DFT results

## wurtzite zinc telluride (ZnTe)
GGA-PBEsol results
lowest zone-centre optic mode frequency (negative when imaginary): 44.19 cm-1
mean coefficient of linear thermal expansion at T = 300 K: 7.962 ppm/°C
linear thermal expansion coefficient perpendicular to the c axis at 300 K: 7.882 ppm/°C
linear thermal expansion coefficient parallel to the c axis at 300 K: 8.122 ppm/°C
macroscopic Grüneisen parameter at 300 K: 0.839
heat capacity at constant pressure (300 K): 48.36 J/(mol K)
measured: ZnTe (F-43m): linear thermal expansion coefficient 8.2 10⁻⁶/K (300 K), linear thermal expansion coefficient 8 10⁻⁶/K (300 K); ZnTe (sphalerite, F-43m): linear thermal expansion coefficient 8.19 10⁻⁶/K (300 K); ZnTe (zincblende, F-43m): Grüneisen parameter 0.07 (low-temperature limit, from thermal expansion), heat capacity 49.7 J/(mol K) (298 K)

## NaInS2 in R-3m
GGA-PBEsol results
lowest zone-centre optic mode frequency (negative when imaginary): 125.2 cm-1
mean coefficient of linear thermal expansion at T = 300 K: 17.98 ppm/°C
linear thermal expansion coefficient perpendicular to the c axis at 300 K: 14.59 ppm/°C
linear thermal expansion coefficient parallel to the c axis at 300 K: 24.77 ppm/°C
macroscopic Grüneisen parameter at 300 K: 1.448
heat capacity at constant pressure (300 K): 95.56 J/(mol K)